Computed values

crystal; space group; functional; remark; magnetic moment [μB/formula unit]
Mn3Sn; P6_3/mmc; RPBE; other calculations of this phase find no net moment; 5.17
Mn3SbON3; R3m; SCAN; -; 0.00
Sm2VRh3Si4; C222; r²SCAN; 4f moments left out; 0.00
CaCu2; Imma; PBE; -; 0.00
Ta4V2Re4O29; C2; r2SCAN+rVV10; -; 0.00
Fe2Ga2Ge; P-3m1; r²SCAN; not the ground state; 4.37
MnRh2Ga; Fm-3m; LDA; other calculations of this phase find no net moment; 4.05
TiTa2NbCo8; R3m; r2SCAN+rVV10; another spin order may be lower; 11.06
Mg16Sn15GeP32; I-4; r2SCANh; -; 0.00
YMgFe3Co; R3m; r²SCAN; -; 8.14
TbCrO4; P21/c; r2SCAN+U; 4f moments left out; 1.00
inverse perovskite Ti3InN; -; r²SCAN; -; 0.00